When KNaIn2Br8 [I-4m2] is calculated with r2SCAN+rVV10, the electron effective mass mn* (density of states) is 0.42 m_e, the Nc at 300 K is 6.8e+18 cm^-3, the ΔE to next CB is 0.97 eV, the effective mass (holes) is 3.9 m_e, the mh* (DOS) is 9.1 m_e and the NV (300 K) is 6.9e+20 cm^-3.

When Ba2MgSb2 [Cmc2_1, #36] is calculated with r2SCAN+rVV10, the electron effective mass mn* (density of states) is 0.46 m_e, the Nc at 300 K is 7.9e+18 cm^-3, the ΔE to next CB is 0.74 eV, the effective mass (holes) is 0.60 m_e, the mh* (DOS) is 0.61 m_e and the NV (300 K) is 1.2e+19 cm^-3.

We ran r2SCAN+rVV10 on CsLi2Cl2F [Cmcm] and found that its electron effective mass mn* (density of states) is 0.49 m_e, its Nc at 300 K is 8.5e+18 cm^-3, its ΔE to next CB is 0.53 eV, its effective mass (holes) is 4.4 m_e, its mh* (DOS) is 15 m_e and its NV (300 K) is 1.4e+21 cm^-3.

When PrGdV2O8 [I-4m2, #119] is calculated with DFT-r2SCAN, the electron effective mass mn* (density of states) is 0.75 m_e, the Nc at 300 K is 1.6e+19 cm^-3, the energy separation to the next conduction band of the same spin is 0.68 eV, the ΔE from CBM to opposite-spin CBM is 0.06 eV, the effective mass (holes) is 4.3 m_e and the mh* (DOS) is 7.6 m_e.

We ran r2SCAN+rVV10 on C16H24Mn3N22O10 [P-1, #2] and found that its electron effective mass mn* (density of states) is 7.4 m_e, its Nc at 300 K is 5e+20 cm^-3, its energy separation to the next conduction band of the same spin is 0.00 eV, its effective mass (holes) is 46 m_e, its mh* (DOS) is 8.8 m_e and its NV (300 K) is 6.5e+20 cm^-3.

We ran DFT-r2SCAN on green phase BaDy2CuO5 and found that its electron effective mass mn* (density of states) is 12 m_e, its Nc at 300 K is 1e+21 cm^-3, its energy separation to the next conduction band of the same spin is 0.00 eV, its effective mass (holes) is 15 m_e, its mh* (DOS) is 13 m_e and its NV (300 K) is 1.2e+21 cm^-3.

When Cs2PaTeI5 [I4mm] is calculated with r2SCAN+rVV10, the electron effective mass mn* (density of states) is 26 m_e, the Nc at 300 K is 3.4e+21 cm^-3, the ΔE to next CB is 0.10 eV, the effective mass (holes) is 1.3 m_e, the mh* (DOS) is 2.6 m_e and the NV (300 K) is 1.1e+20 cm^-3.

When K2ThSnTe4 [P2/m, #10] is calculated with r2SCAN+rVV10, the electron effective mass mn* (density of states) is 1.3 m_e, the Nc at 300 K is 3.9e+19 cm^-3, the ΔE to next CB is 0.64 eV, the effective mass (holes) is 0.79 m_e, the mh* (DOS) is 1.3 m_e and the NV (300 K) is 3.6e+19 cm^-3.